{"compound": "tetragonal Nb₅TaTi₂", "space_group": "#139", "method": "r2SCAN meta-GGA", "N(E_F) including spin-orbit coupling [per eV per atom]": 1.34, "cohesive energy with SOC [eV atom⁻¹]": 6.03}